1. barium lead selenide (BaPb2Se3) (Immm, No. 71): r2SCAN+rVV10 5p-projected electron count per Ba site in the occupied bands 6.0, occupied Ba 5p band centre relative to the VBM -12.36 eV, 6s-projected electron count per Pb site in the occupied bands 2.0, occupied Pb 6s band centre relative to the VBM -7.09 eV, 6p-projected electron count per Pb site in the occupied bands 1.6, 4p-projected electron count per Se site in the occupied bands 4.9
2. La3SbTe2 (P-3m1): r2SCAN+rVV10 5d-projected electron count per La site in the occupied bands 2.1, 4f-projected electron count per La site in the occupied bands 0.2, normalized first moment of the occupied La 4f projected density of states about EF -1.97 eV, 5s-projected electron count per Sb site in the occupied bands 1.5, normalized first moment of the occupied Sb 5s projected density of states about EF -9.29 eV, 5p-projected electron count per Sb site in the occupied bands 3.7
3. FeTi3Sn2(PO4)6 (P1, No. 1): r2SCAN+U 3d-projected electron count per Fe site in the occupied bands 6.1, occupied Fe 3d band centre relative to the VBM -3.34 eV, 3d-projected electron count per Ti site in the occupied bands 1.9, occupied Ti 3d band centre relative to the VBM -6.08 eV, 5s-projected electron count per Sn site in the occupied bands 1.8, occupied Sn 5s band centre relative to the VBM -4.76 eV
4. GdGaGe2O7 (P21/c, No. 14): r²SCAN 4p-projected electron count per Ga site in the occupied bands 0.7, occupied Ga 4p band centre relative to the VBM -3.62 eV, 4s-projected electron count per Ge site in the occupied bands 0.6, occupied Ge 4s band centre relative to the VBM -7.04 eV, 4p-projected electron count per Ge site in the occupied bands 1.0, occupied Ge 4p band centre relative to the VBM -3.88 eV